First-principles data

At the rMS-RPBEl level, MoRuNiAl in F-43m shows a total magnetic moment per atom of 0.29 μ_B/atom.
At the r²SCAN+rVV10 with HSE06 band edges level, the Al_{Zn} defect in tetragonal ordered Mg₀.₅Zn₀.₅Te in I-42d, tetragonal (remark: further charges may be stable) shows a charge-state transition level (+/−) referenced to the VBM of 2.40 eV and a charge-state transition level (+/−) under the CBM of 0.40 eV.
According to DFT-r2SCAN, hexagonal Y₃PtGa₅ in P-62m, hexagonal has a V/N of 19.7 A^3/atom.
At the r²SCAN + spin-orbit coupling level, K2Ni3Se4 in Fddd shows a valence-band spin-splitting energy of 0.00 meV, a linear-in-k valence-band spin-splitting parameter of 0.00 eV Å, a CB spin splitting of 0.00 meV and a linear spin-splitting coefficient of the conduction band of 0.00 eV Å.
According to rev-vdW-DF2, hexagonal BaGe₂ in P6/mmm, hexagonal (remark: doubtful) has a ⟨v_F⟩ of 5.419 10⁵ m/s.
At the vdW-DF level, tetragonal LiCuSO₄ in I-4, tetragonal shows an enthalpy of formation of -1.30 eV/atom.
According to r²SCAN+rVV10 with HSE06 band edges, the F_{Te} defect in orthorhombic ScInTe₃ in Cmc2₁, orthorhombic (Wyckoff site 4a, x = 0, y = 0.4, z = 0.69) has a charge-state transition level (+/0) referenced to the VBM of 0.20 eV, a charge-state transition level (+/0) under the CBM of 0.95 eV, a charge-state transition level (0/−) referenced to the VBM of 0.47 eV and a charge-state transition level (0/−) under the CBM of 0.69 eV.
According to r²SCAN+rVV10, orthorhombic ZnBeTe₂ in Pmn2₁, orthorhombic (for T = 300 K) has a lattice contribution to the thermal conductivity parallel to a of 20 W/(m K), a lattice contribution to the b-axis thermal conductivity of 15 W/(m K) and a κ_L along c of 16 W/(m K).